Q: What does r²SCAN+rVV10 give for orthorhombic LaTeBr (Pmmn)?
A: The energy cost of exfoliation per unit area (ΔE_exf) is 12.6 meV Å⁻².

Task: estimate the r²SCAN+D4 result for 2H-molybdenum diselenide (P63/mmc).
Answer: energy cost of exfoliation per unit area (ΔE_exf) 19.7 meV Å⁻²